Simulation summary

trigonal LiV$_2$Br$_6$ (P-31m) was studied in r²SCAN+U+rVV10, where its magnetisation equals 0.26 T and its spin polarisation at Fermi level equals 100 %. monoclinic Rb$_2$CuVI$_6$ (C2) was studied in r²SCAN+U+rVV10, where its magnetisation equals 0.064 T. rhombohedral NiTi$_3$S$_6$ (R-3) was studied in r²SCAN, where its magnetisation equals 0.019 T and its spin polarisation at Fermi level equals -57 %. Within r²SCAN+rVV10, orthorhombic UP2S7 (Fddd) is found to have a magnetisation of 0.091 T. Within r²SCAN, Fe3Rh2 (I4/mmm) is found to have a magnetisation of 2.04 T and a spin polarisation at Fermi level of -70 %. In the lab, Fe0.6Rh0.4 (alloy) shows a saturation moment per atom of 2.26 μB (0 K). monoclinic TlIn2UCl8 (P2/m) was studied in r²SCAN+rVV10, where its magnetisation equals 0.031 T. cubic TaFeNiAl (F-43m) was studied in r²SCAN, where its magnetisation equals 0.44 T and its spin polarisation at Fermi level equals 84 %. Within r²SCAN+U, orthorhombic MnCr$_2$MoO$_8$ (Cmmm) is found to have a magnetisation of 0.87 T and a spin polarisation at Fermi level of 100 %. triclinic TlPuO$_3$(SeO$_3$) (P1) was studied in r²SCAN, where its magnetisation equals 0.069 T. trigonal NaAgCrBr$_6$ (P312) was studied in r²SCAN+U+rVV10, where its magnetisation equals 0.095 T and its spin polarisation at Fermi level equals 99 %. Ni2CoGa (C2/m) was studied in r²SCAN, where its magnetisation equals 0.59 T and its spin polarisation at Fermi level equals -48 %. tetragonal Ba$_2$La$_2$Sb$_2$O (I4/mmm) was studied in r²SCAN+rVV10, where its magnetisation equals 0.024 T and its spin polarisation at Fermi level equals -7 %. Within r²SCAN, cubic Y$_{12}$Co$_6$Si (Im-3) is found to have a magnetisation of 0.014 T and a spin polarisation at Fermi level of 5 %. monoclinic Cs$_3$Pu(PO$_4$)$_2$ (C2/m) was studied in r²SCAN+U, where its magnetisation equals 0.23 T. Within r²SCAN, monoclinic Ba$_2$Sc$_3$Sn$_4$ (P2$_1$/c) is found to have a magnetisation of 0.039 T and a spin polarisation at Fermi level of -5 %. cubic Ce$_6$Ni$_6$P$_{17}$ (I-43m) was studied in r²SCAN, where its magnetisation equals 0.043 T and its spin polarisation at Fermi level equals 22 %. monoclinic Na$_3$Ti$_2$VTe$_6$ (C2/m) was studied in r²SCAN+rVV10, where its magnetisation equals 0.15 T. InAm2NbO7 (Imma) was studied in r²SCAN, where its magnetisation equals 0.94 T. Within r²SCAN+rVV10, BaVSe3 (P21/m) is found to have a magnetisation of 0.085 T. Within r²SCAN+U, trigonal GdCoTeO$_6$ (P-31c) is found to have a magnetisation of 0.75 T. Within r²SCAN, tetragonal CaLaCo$_4$P$_4$ (P4/mmm) is found to have a magnetisation of 0.23 T and a spin polarisation at Fermi level of 13 %. Within r²SCAN, orthorhombic CrNi$_{14}$Rh (Amm2) is found to have a magnetisation of 0.87 T and a spin polarisation at Fermi level of -55 %. tetragonal K$_5$Ti$_3$F$_{14}$ (P4/mnc) was studied in r²SCAN+U, where its magnetisation equals 0.10 T. rhombohedral Fe$_3$Ir (R-3m) was studied in r²SCAN, where its magnetisation equals 2.16 T and its spin polarisation at Fermi level equals -20 %. Ca2Co3As4 (P-4m2) was studied in r²SCAN, where its magnetisation equals 0.19 T and its spin polarisation at Fermi level equals -6 %. rhombohedral Y$_3$S$_2$ (R-3m) was studied in r²SCAN, where its magnetisation equals 0.11 T and its spin polarisation at Fermi level equals -10 %. monoclinic Hf$_2$Mn$_7$ (C2/m) was studied in r²SCAN, where its magnetisation equals 0.16 T and its spin polarisation at Fermi level equals -20 %. ScMg4Zr2 (I4/mmm) was studied in r²SCAN, where its magnetisation equals 0.043 T and its spin polarisation at Fermi level equals 26 %. rhombohedral Rb$_3$Pu$_3$NbS$_8$ (R-3m) was studied in r²SCAN+rVV10, where its magnetisation equals 0.44 T. Within r²SCAN+U, monoclinic Cu$_2$RhO$_2$(SeO$_4$) (C2/c) is found to have a magnetisation of 0.10 T and a spin polarisation at Fermi level of -100 %. Within r²SCAN, tetragonal CeCo2Si2 (I4/mmm) is found to have a magnetisation of 0.068 T and a spin polarisation at Fermi level of 12 %. orthorhombic RhPt$_3$ (Cmmm) was studied in r²SCAN, where its magnetisation equals 0.38 T and its spin polarisation at Fermi level equals -1 %.